Simulation summary

formula; symmetry; case; theory; remark; result
ZnWO4 (zinc tungstate); P2/c; Vac_O center, site 4g at 0.28 0.39 0.06; r2SCAN with HSE06 band edges; further charges may be stable; luminescence band width at 300 K for capture of a hole by the defect with charge +1 0.68 eV
non-crystalline Si0.63Al0.22La0.15O1.232N0.389; -; -; r²SCAN; a learned potential made the glass; static dielectric constant ε0 8.663
Sc4Co2In5; P2/m; -; r2SCAN+SOC; -; "magnetocrystalline anisotropy coefficient 0.049 MJ/m³; magnetic anisotropy energy (MAE) 0.035 meV per magnetic atom; spin part of the magnetisation 0.05 T"
Ba2Au4InGa3; P-4m2; -; r²SCAN; -; Fermi-level DOS including spin-orbit effects 0.53 per eV per atom